Calculated properties

Compound & Symmetry & Functional & Result \\
\hline
Ca$_2$NiSi$_2$ & No. 12 & r²SCAN & unit-cell volume 416.8 Å³; number of formula units Z 4 \\
stannite CuZn2InS4 & I-42m & r²SCAN+rVV10 & unit cell volume 321.9 Å³; number of atoms in the cell 16; volume per atom 20.12 Å³ \\
CoF$_3$ & No. 15 & r²SCAN+U & cell volume (Z = 4) 192.2 Å³ \\
NbRuIrMo & No. 47 & vdW-DF-C09 & volume of the unit cell 60.13 Å³; number of atoms in the cell 4 \\